Computed values

Ca₃Sn₂N₂ (calcium tin nitride) (I4/mmm, no. 139); r2SCAN meta-GGA; Fermi-level DOS including spin-orbit effects 0.28 per eV per atom